Calculated properties

At the PBEsol level, B2 MgLa [Pm-3m] shows a bulk elastic modulus of 37 GPa.
At the LDA level, B2 YIn shows a bulk elastic modulus of 71 GPa.
According to PET-OMAD-S (machine-learned potential), the lutetium titanium nitride Lu₃TiN₄ [Pm3̄m] has a bulk elastic modulus of 192 GPa.
At the PBEsol level, rock salt strontium sulfide [Fm3̄m] (-1% [001] uniaxial strain) shows a bulk elastic modulus of 55 GPa. Experiment gives unstrained SrS (Fm-3m) a bulk modulus of 58 GPa.
According to r²SCAN, LiNbO3-type manganese metastannate has a bulk elastic modulus of 183 GPa. In experiments on MnSnO3 (perovskite structure, Pnma), the bulk modulus is 196 GPa (powder, isothermal, zero-pressure value from 7-20 GPa data, derivative assumed 4, static compression).
At the PBE level, aluminum [Fm3̄m] shows a bulk elastic modulus of 79 GPa. Measurements on Al (Fm-3m) find a bulk modulus of 75.2 GPa.
According to PBEsol, intermetallic LaPb₃ [Pm3̄m] (at 4 GPa) has a bulk elastic modulus of 73 GPa.
At the LDA level, intermetallic Mo₃Ni [Pm3̄m] shows a bulk elastic modulus of 279 GPa.
At the PET-OMAD-S (machine-learned potential) level, the mercury zinc telluride Hg₂ZnTe₃ [I4̄m2] shows a bulk elastic modulus of 43 GPa.
At the r2SCAN+rVV10 level, Rb₂CaSnPo₄ [Cmc2₁] shows a bulk elastic modulus of 17 GPa.
At the PBE level, Ca₄SO₃ [Pm3̄m] shows a bulk elastic modulus of 83 GPa.
At the r²SCAN level, tau-manganese aluminum [P4/mmm] shows a bulk elastic modulus of 97 GPa.
According to SevenNet-0 (machine-learned potential), Zr2NbCN2 [P-3m1] has a bulk elastic modulus of 278 GPa.
According to PBEsol, Al₂PAs [R3m] has a bulk elastic modulus of 79 GPa.
At the r²SCAN level, sodium lutetium fluoride [P1] shows a bulk elastic modulus of 90 GPa.
According to PET-OMAD-S (machine-learned potential), CuAgAl2S4 [I-4] has a bulk elastic modulus of 80 GPa.
At the PBE level, Ni4CuAl3 [R-3m] shows a bulk elastic modulus of 162 GPa.
According to PBEsol, A15 V₃Sn has a bulk elastic modulus of 179 GPa.
According to PBE, cesium sodium bismuth chloride [Fm3̄m] has a bulk elastic modulus of 17 GPa.
According to PET-OMAD-S (machine-learned potential), Al₂In₂AsSb₃ [Amm2] has a bulk elastic modulus of 50 GPa.
According to PBE, Cr₂AsO₆ [P4₂/mnm] has a bulk elastic modulus of 218 GPa.
At the PBE level, beryllium diboride [F4̄3m] shows a bulk elastic modulus of 218 GPa. Experimentally, BeB2 (phase not stated) has a bulk modulus of 163 GPa (ceramic, contains small amount of Be2B, density 2.25 g/cm3).
According to PBEsol, zinc blende ZnS [F4̄3m] has a bulk elastic modulus of 78 GPa. As measured, ZnS (F-43m) has a bulk modulus of 76.5 GPa (sphalerite, isothermal).
According to PET-OMat-S (machine-learned potential), the vanadium cobalt silicide VCoSi [F4̄3m] has a bulk elastic modulus of 190 GPa.